Calculated properties

Calculations on tetragonal Mn<sub>6</sub>AlGe in P4/mmm, tetragonal with PBEsol yield an electron phonon coupling lambda (carriers by spin, minority) of 1.29 and a transport electron phonon coupling (carriers by spin, minority) of 1.03.
Calculations on cubic MgTaRuRh in F-43m, cubic with PBEsol + spin-orbit coupling yield an electron phonon coupling lambda of 0.04, a three lowest branches share of lambda of 29 %, a superconducting temperature of 0.00 K, a superconducting temperature anisotropic of 0.00 K, a Sommerfeld coefficient with phonon enhancement of 0.91 mJ/(K² mol of formula units) and a states of both spins at Fermi level of 0.09 per eV per atom.
Calculations on delta-dinickel silicide with r²SCAN yield an electron phonon coupling lambda of 0.32, a three lowest branches share of lambda of 31 %, a superconducting temperature of 0.00 K, a superconducting temperature anisotropic of 0.00 K, a Sommerfeld coefficient with phonon enhancement of 4.9 mJ/(K² mol of formula units) and a states of both spins at Fermi level of 0.53 per eV per atom.
Calculations on trigonal Zr<sub>10</sub>Ga<sub>6</sub>N in P-31m, trigonal with r²SCAN yield an electron phonon coupling lambda of 0.89, a three lowest branches share of lambda of 28 %, a superconducting temperature of 6.6 K, a superconducting temperature anisotropic of 7.3 K, a superconducting temperature by McMillan's formula of 7.0 K and a superconducting temperature by Allen and Dynes formula of 7.4 K.
Calculations on orthorhombic Rh<sub>2</sub>Si in Pnma, orthorhombic with r²SCAN yield an electron phonon coupling lambda of 0.49, a three lowest branches share of lambda of 18 %, a superconducting temperature of 1.2 K, a superconducting temperature anisotropic of 1.4 K, a superconducting temperature by McMillan's formula of 1.3 K and a superconducting temperature by Allen and Dynes formula of 1.3 K.
Calculations on TbIr2Si2 in I4/mmm with r²SCAN yield an electron phonon coupling lambda of 0.35, a three lowest branches share of lambda of 29 %, a superconducting temperature without 4f moments of 0.12 K, a superconducting temperature anisotropic without 4f moments of 0.17 K, a superconducting temperature by McMillan's formula without 4f moments of 0.14 K and a superconducting temperature by Allen and Dynes formula without 4f moments of 0.14 K.
With r²SCAN, we obtain for orthorhombic Rh<sub>5</sub>Ga<sub>6</sub> in Immm, orthorhombic an electron phonon coupling lambda of 0.31, a three lowest branches share of lambda of 23 %, a superconducting temperature of 0.00 K, a superconducting temperature anisotropic of 0.00 K, a Sommerfeld coefficient with phonon enhancement of 9.9 mJ/(K² mol of formula units) and a states of both spins at Fermi level of 0.29 per eV per atom.
Calculations on Sc6Te2S in C2/m with r²SCAN yield an electron phonon coupling lambda of 0.37, a three lowest branches share of lambda of 22 %, a superconducting temperature of 0.16 K, a superconducting temperature anisotropic of 0.31 K, a superconducting temperature by McMillan's formula of 0.19 K and a superconducting temperature by Allen and Dynes formula of 0.20 K.
Calculations on La4RhIn12 in Im-3m with r²SCAN yield an electron phonon coupling lambda of 0.29, a three lowest branches share of lambda of 11 %, a superconducting temperature of 0.00 K, a superconducting temperature anisotropic of 0.00 K, a Sommerfeld coefficient with phonon enhancement of 17 mJ/(K² mol of formula units) and a states of both spins at Fermi level of 0.33 per eV per atom.
Calculations on Sc5As4S in Immm with r²SCAN yield an electron phonon coupling lambda of 0.16, a three lowest branches share of lambda of 6 %, a superconducting temperature of 0.00 K, a superconducting temperature anisotropic of 0.00 K, a Sommerfeld coefficient with phonon enhancement of 5.6 mJ/(K² mol of formula units) and a states of both spins at Fermi level of 0.20 per eV per atom.